{"compound": "lithium iron lead oxide (LiFePb2O6)", "space_group": "R3, No. 146", "method": "SevenNet-0 (machine-learned potential)", "conventional cell volume (hexagonal axes, Z = 3) [Å³]": 379.8}
{"compound": "demicheleite-(I) (bismuth thioiodide)", "method": "OFR2", "unit-cell volume [Å³]": 369.6, "number of atoms in the cell": 12}
{"compound": "yttrium monosulphide", "space_group": "F-43m, No. 216", "method": "PET-OMat-S (machine-learned potential)", "unit cell volume [Å³]": 229.9, "number of atoms in the cell": 8}
{"compound": "marcasite-type RuSb2", "space_group": "Pnnm", "method": "DFT-r2SCAN", "conventional cell volume [Å³]": 128.9, "number of formula units Z": 2, "volume per atom [Å³]": 21.49}
{"compound": "Sr-Mg-In compound Sr8Mg2In", "space_group": "Imm2, No. 44", "method": "DFT-r2SCAN", "unit cell volume (22 atoms) [Å³]": 977.7}
{"compound": "Ba-Hg-In compound Ba3HgIn", "space_group": "Cmcm, No. 63", "method": "r2SCAN+rVV10", "unit-cell volume (20 atoms) [Å³]": 839.8}
{"compound": "cesium silver carbide (CsAgC2)", "space_group": "P4/mmm, No. 123", "method": "DFT-r2SCAN", "unit cell volume [Å³]": 121.7, "number of formula units Z": 1}
{"compound": "yttrium tantalum palladium sulfide (Y2TaPdS6)", "space_group": "P2_1/m, No. 11", "method": "r2SCAN+rVV10", "volume of the conventional unit cell (Z = 2) [Å³]": 395.6}
{"compound": "cuprostibite (dicopper antimonide)", "method": "DFT-PBEsol", "cell volume V (6 atoms) [Å³]": 94.80}
{"compound": "Zr2Ta3C2N3", "space_group": "I4mm", "method": "MACE-MPA-0 (machine-learned potential)", "cell volume V [Å³]": 230.9, "number of atoms in the cell": 20}
{"compound": "Ta-Ni-Sn compound Ta5Ni6Sn6", "space_group": "P31m, No. 157", "method": "DFT-r2SCAN", "unit cell volume [Å³]": 296.3, "number of atoms in the cell": 17, "volume per atom [Å³]": 17.43}
{"compound": "sulfuryl dichloride", "space_group": "Fdd2, No. 43", "method": "rev-vdW-DF2", "cell volume V [Å³]": 862.0, "number of atoms in the cell": 40}
{"compound": "Ca2Rh3Li", "space_group": "R-3m", "method": "DFT-r2SCAN", "volume of the unit cell (hexagonal axes) [Å³]": 320.2, "number of formula units Z": 3}
{"compound": "Sr-La-Pd compound SrLa2Pd9", "space_group": "R-3m, No. 166", "method": "DFT-r2SCAN", "unit cell volume (hexagonal axes, Z = 3) [Å³]": 696.2}
{"compound": "AuV4C2S", "space_group": "P-6m2, No. 187", "method": "DFT-r2SCAN", "conventional cell volume (8 atoms) [Å³]": 94.48, "volume per atom [Å³]": 11.81}
{"compound": "CoPt3", "space_group": "Pmmm", "method": "MEAM (force field)", "conventional cell volume [Å³]": 57.40, "number of formula units Z": 1}
{"compound": "SrZnO", "space_group": "Cmcm", "method": "DFT-r2SCAN", "unit-cell volume (Z = 4) [Å³]": 207.4}
{"compound": "InYSi2O7", "space_group": "C2, No. 5", "method": "SevenNet-0+D3(BJ) (machine-learned potential)", "unit-cell volume (22 atoms) [Å³]": 278.1}
{"compound": "cobalt aluminum silicide (Co5Al4Si)", "space_group": "P4/mmm, No. 123", "method": "DFT-r2SCAN", "cell volume (10 atoms) [Å³]": 111.0}
{"compound": "Al3NP2", "space_group": "P63mc", "method": "PET-OMAD-S (machine-learned potential)", "unit-cell volume [Å³]": 202.1, "number of formula units Z": 2}
{"compound": "CSi5", "space_group": "P3m1", "method": "DFT-PBEsol", "cell volume V [Å³]": 99.36, "number of formula units Z": 1}
{"compound": "LiGaO2", "space_group": "Pnma", "method": "r2SCAN+U", "cell volume V (16 atoms) [Å³]": 160.2}
{"compound": "gallium monophosphide", "method": "PET-OMAD-S (machine-learned potential)", "unit cell volume (Z = 4) [Å³]": 160.8}
{"compound": "Ti-Fe-Ir-Pt compound Ti8Fe6IrPt", "space_group": "I4/mmm, No. 139", "method": "PET-MAD-S 1.6 (machine-learned potential)", "cell volume V (32 atoms) [Å³]": 426.9, "volume per atom [Å³]": 13.34}
{"compound": "Zn6S5Se", "space_group": "P3m1, No. 156", "method": "DFT (LDA)", "unit-cell volume (Z = 1) [Å³]": 228.3}
{"compound": "Hf-Nb-Zn compound HfNbZn6", "space_group": "P4/mmm, No. 123", "method": "optB86b-vdW", "cell volume [Å³]": 124.1, "number of atoms in the cell": 8, "volume per atom [Å³]": 15.52}
{"compound": "La-Ni-Ga compound LaNi2Ga", "space_group": "P6_3/mmc, No. 194", "method": "DFT-r2SCAN", "volume of the unit cell [Å³]": 145.7, "number of formula units Z": 2, "volume per atom [Å³]": 18.21}
{"compound": "Cd3GeCl8", "space_group": "R-3m, No. 166", "method": "r2SCAN+rVV10", "volume of the unit cell (hexagonal axes, Z = 3) [Å³]": 896.8}
{"compound": "indium hafnium zirconium nitride (InHf3Zr2N4)", "space_group": "Cm, No. 8", "method": "PET-MAD-S 1.6 (machine-learned potential)", "unit cell volume [Å³]": 291.1, "number of atoms in the cell": 20, "volume per atom [Å³]": 14.56}
{"compound": "TaCu2Al3", "space_group": "P4mm", "method": "DFT-PBEsol", "volume of the unit cell [Å³]": 86.61, "number of atoms in the cell": 6, "volume per atom [Å³]": 14.43}
{"compound": "B2 thallium monochloride", "method": "optB86b-vdW", "conventional cell volume [Å³]": 55.46, "number of atoms in the cell": 2}
{"compound": "Sc-Pt-Cu-Cd compound Sc4Pt2CuCd", "space_group": "C2/m, No. 12", "method": "PET-OMAD-S (machine-learned potential)", "unit cell volume [Å³]": 284.4, "number of formula units Z": 2, "volume per atom [Å³]": 17.77}